DFT results

rhombohedral MnNiO6Ti2 (space group R3), at 600 K; r2SCAN+U; lattice thermal conductivity (a): 4.7 W/(m K); lattice thermal conductivity (b): 4.7 W/(m K); lattice thermal conductivity (c): 4.2 W/(m K)
Sc3ZrCu2 (space group P4/mmm), -1.2% biaxial strain in the (001) plane; hybrid DFT (HSE06); volume: 19.3 Å³/atom
BHF2 (space group Cmcm); BSE on r2SCAN; linear dichroism of the B K edge: 31.60 Mb
Zn$_{2}$Si$_{2}$SbAs$_{3}$ (space group C2, #5), p-type conduction; HSE06 + spin-orbit coupling; Seebeck coefficient at 900 K (doping 1e+18 per cm³): 618 μV/K; Seebeck coefficient at 900 K (doping 1e+19 per cm³): 422 μV/K; Seebeck coefficient at 900 K (doping 1e+20 per cm³): 240 μV/K; Seebeck coefficient at 900 K (doping 1e+21 per cm³): 110 μV/K